Calculated properties

Compound & Symmetry & Functional & Unit cell volume (28 atoms) [Å³] & Volume per atom [Å³] \\
\hline
Ra2GeS4 & Pnma & r2SCAN+rVV10 & 789.3 & 28.19 \\